We ran r2SCAN on LiNbO3-type PbZnO3 (No. 161) (at 600 K) and found that its median free path (heat carriers) is 19 nm, its median speed (heat carriers) is 2.4 km/s and its median lifetime (heat carriers) is 7.2 ps.

We ran HSE06 on the point defect N_{Si} in orthorhombic CaSiN2 (site 8c at 0.23 0.52 0.81) (remark: further charges may be stable) and found that its transition level above valence band (+1/-1) is 1.88 eV, its transition level below conduction band (+1/-1) is 2.87 eV, its transition level above valence band (-1/-2) is 2.48 eV, its transition level below conduction band (-1/-2) is 2.26 eV, its transition level above valence band (-2/-3) is 2.91 eV and its transition level below conduction band (-2/-3) is 1.84 eV.